## trigonal La6AgIn3Se14 [P3]
DFT (r2SCAN) results
shear modulus: 21 GPa
Young's modulus: 54 GPa

## CuAlAs4 [Pc]
hybrid DFT (HSE06) results
high-frequency relative permittivity: 10.76
frequency of the softest optical mode at the Brillouin-zone center: 60 cm^-1
highest zone-centre phonon wavenumber with the longitudinal-optical (LO) correction: 369 cm^-1

## (010)-oriented alpha-OsP4 surface, d_slab = 14.0 Å
hybrid DFT (HSE06) results
⟨d_NN⟩: 2.204 angstrom
distance between the top and bottom atomic planes of the slab: 13.39 angstrom
minimum interatomic distance: 2.137 angstrom

## monoclinic Mg2MoO5 [C2/m]
DFT (r2SCAN) results
net magnetization: 0.00 μB/atom

## orthorhombic Mn6FeCo5 [Immm]
DFT (r2SCAN) results
net magnetization: 1.94 μB/atom

## triclinic C12H11N3OS [P-1]
r2SCAN+rVV10 results
2p orbital population per C atom (occupied states): 2.7
VBM-referenced center of mass of the occupied C 2p partial DOS: -5.18 eV
1s orbital population per H atom (occupied states): 0.7
VBM-referenced center of mass of the occupied H 1s partial DOS: -6.18 eV
2p orbital population per O atom (occupied states): 4.6
VBM-referenced center of mass of the occupied O 2p partial DOS: -3.74 eV

## tetragonal Y2FeIr4Si3 [P-4m2]
r2SCAN with spin–orbit coupling results
iron orbital moment m_orb for S ∥ c: 0.082 Bohr magnetons
local orbital moment on Fe for spin quantisation along the a axis: 0.077 Bohr magnetons

## tetragonal ordered ZnTe0.5Se0.5 [P-4m2]
Boltzmann equation in r2SCAN results
coherence fraction κ_C/(κ_P + κ_C) at 300 K from r2SCAN BTE calculations: 0.43 %
anisotropy factor κ_lat(max)/κ_lat(min) at T = 300 K from the BTE with the r2SCAN meta-GGA: 1.09
lattice thermal conductivity along the least conductive direction at 300 K (BTE, r2SCAN): 11.79 W/(m·K)
mean relative phonon linewidth at 300 K (BTE, r2SCAN): 1.05 %
mean phonon thermal conductivity at 300 K calculated with the r2SCAN functional: 12.5 W/(m·K)

## monoclinic Co2Sc2Se5 [C2/m]
r2SCAN+rVV10 results
ΔE_f: -1.16 eV per atom

## monoclinic Sc2CoP [P2_1/m]
DFT (r2SCAN) results
absorption cross section per particle volume (C_abs/V) for a small sphere immersed in water, 400 to 700 nm: 19 μm²/μm³
absorption cross section per particle volume (C_abs/V) for a small sphere immersed in water, 700 to 1350 nm: 4.3 μm²/μm³

## rhombohedral RbScS2 [R-3m]
DFT (r2SCAN) results
rms displacement of Rb along c at 298 K: 0.109 angstrom
Rb RMS displacement ⊥ c at 298 K: 0.124 angstrom
rms displacement of Sc along c at 298 K: 0.091 angstrom
Sc RMS displacement ⊥ c at 298 K: 0.087 angstrom
rms displacement of S along c at 298 K: 0.089 angstrom
S RMS displacement ⊥ c at 298 K: 0.089 angstrom

## GaSb/In0.8125Al0.1875As on GaSb(110)
HSE06 with spin–orbit coupling results
electron barrier from GaSb into In0.8125Al0.1875As: -0.775 eV
hole barrier from GaSb into In0.8125Al0.1875As: 0.661 eV
calculated band gap E_g of GaSb: 0.593 eV
calculated band gap E_g of In0.8125Al0.1875As: 0.479 eV